First-principles data

| formula | symmetry | functional | unit cell volume (Z = 2) [Å³] |
|---|---|---|---|
| Mg2In3 | Cmmm | r²SCAN+rVV10 | 231.4 |